Calculated properties

Calculations on Mg2CdZn2Te5 in I-4m2 with DFT-LDA yield a mh* (harmonic average over directions) of 0.260 m_0. With DFT (PBEsol), we obtain for CsNCO in R3m (remark: doubtful) a mh* (harmonic average over directions) of 2.657 m_0.